Simulation summary

PbHg2Br3Cl3 in R3, gap: HSE06, wavelength: 589, thickness: 500 | r2SCAN+rVV10 with independent particles and HSE06's gap, at long wavelengths | static refractive index in the independent-particle approximation: 2.21 | long-wavelength birefringence in the independent-particle approximation: 0.039
orthorhombic CuNa2P in Cmcm, orthorhombic, gap: own, wavelength: 589, thickness: 500 | r2SCAN+rVV10 with independent particles and r2SCAN+rVV10's gap, at long wavelengths | static refractive index in the independent-particle approximation: 3.14 | long-wavelength birefringence in the independent-particle approximation: 1.090
monoclinic ordered Hf0.5Ti0.5NCl in P2_1/m, monoclinic, gap: HSE06, wavelength: 450, thickness: 500 | r2SCAN+rVV10 with independent particles and HSE06's gap, at long wavelengths | static refractive index in the independent-particle approximation: 2.38 | long-wavelength birefringence in the independent-particle approximation: 0.391
tetragonal In2LiSbS2 in I-4m2, tetragonal, gap: HSE06, wavelength: 589, thickness: 500 | r2SCAN with independent particles and HSE06's gap, at long wavelengths | static refractive index in the independent-particle approximation: 2.81 | long-wavelength birefringence in the independent-particle approximation: 0.090
rhombohedral BaSbO3 in R-3, rhombohedral, gap: HSE06, wavelength: 589, thickness: 500 | r2SCAN+rVV10 with independent particles and HSE06's gap, at long wavelengths | static refractive index in the independent-particle approximation: 2.36 | long-wavelength birefringence in the independent-particle approximation: 0.015
cubic TaK4Se4F in P-43m, cubic, gap: G0W0, wavelength: 589, thickness: 500 | r2SCAN with independent particles and G0W0's gap, at long wavelengths | static refractive index in the independent-particle approximation: 1.85 | long-wavelength birefringence in the independent-particle approximation: 0.000
Ca2HgTeO6 in P-1, gap: HSE06, wavelength: 589, thickness: 500 | r2SCAN with independent particles and HSE06's gap, at long wavelengths | static refractive index in the independent-particle approximation: 1.99 | long-wavelength birefringence in the independent-particle approximation: 0.113